1. CsCu$_3$Dy$_2$S$_5$ (space group Cmcm): r2SCAN+rVV10 (remark: 4f moments left out) magnetic moment 0.00 μB/formula unit
2. FeLi$_2$O$_4$Si (space group Imma): r2SCAN+U M$_{tot}$ 0.00 μB per formula unit
3. C$_2$MoTi (space group P6$_3$/mmc): DFT (r2SCAN) magnetic moment per formula unit 0.00 μB
4. AgCo$_2$F$_6$ (space group P4$_2$/mnm): PBE+U (remark: another spin order may be lower) total magnetic moment 7.00 μB/formula unit